First-principles data

Calculations on Sb2Se2Te (R3m) with PET-OMat-S+D3(BJ) (machine-learned potential) yield a cell volume V (hexagonal axes) of 421.7 Å³, a number of atoms in the cell of 15 and a volume per atom of 28.11 Å³.
Calculations on natrochalcite-type RbH$_3$Cu$_2$S$_2$O$_{10}$ with DFT (r2SCAN) (remark: not the ground state) yield a unit cell volume (36 atoms) of 395.7 Å³.
With DFT (r2SCAN), we obtain for CaCoSn (P4/nmm) a volume of the unit cell (6 atoms) of 139.0 Å³.
Calculations on NaCl-type NaI with DFT (PBEsol) yield a conventional cell volume (Z = 4) of 262.7 Å³.
With PET-OMat-S (machine-learned potential), we obtain for Ca2LaPt2PdCd3 (Amm2) a cell volume V (18 atoms) of 419.0 Å³.
With PET-OMat-S (machine-learned potential), we obtain for InAlPSb (R3m) a unit cell volume (hexagonal axes, 12 atoms) of 335.4 Å³.
With DFT (r2SCAN), we obtain for LaRh4In6 (I-42m) a cell volume of 477.0 Å³, a number of atoms in the cell of 22 and a volume per atom of 21.68 Å³.
With DFT (r2SCAN), we obtain for Mn$_5$Pt (Pmmm) a unit cell volume (Z = 1) of 68.13 Å³.
Calculations on CdMgZn$_2$Se$_4$ (P-42m) with DFT (PBE) yield a unit cell volume of 207.1 Å³, a number of atoms in the cell of 8 and a volume per atom of 25.89 Å³.
Calculations on ordered Ge$_{0.25}$Si$_{0.75}$ (P3m1) with PW91 yield a unit cell volume (4 atoms) of 84.93 Å³.
With DFT (PBEsol), we obtain for Ba$_2$AlTaO$_6$ (Fm-3m) a volume of the unit cell (Z = 4) of 500.7 Å³ and a volume per atom of 12.52 Å³.
With DFT (r2SCAN), we obtain for CuAgCdGeS$_3$Se (P1) a unit-cell volume of 176.6 Å³, a number of formula units Z of 1 and a volume per atom of 22.07 Å³.
With MS-PBEl, we obtain for D022 NbAl$_3$ a volume of the conventional unit cell (Z = 2) of 127.5 Å³.
Calculations on In$_2$Ga$_2$AsSb$_3$ (P3m1) with PET-MAD-S 1.6 (machine-learned potential) yield a unit cell volume of 243.2 Å³, a number of formula units Z of 1 and a volume per atom of 30.40 Å³.
Calculations on TlSe-type TlInS$_2$ with DFT (LDA) yield a unit cell volume of 382.8 Å³ and a number of atoms in the cell of 16.
Calculations on Sr$_2$ZrSnO$_6$ (I4/m) with rigid-ion Morse (force field) yield a unit cell volume of 275.0 Å³ and a number of formula units Z of 2.